Simulation summary

r2SCAN+U+rVV10 gives Br6Cl2FeNa6 (space group Fm-3m) an energy above hull of 14 meV/atom and a density of 3.24 g/cm³.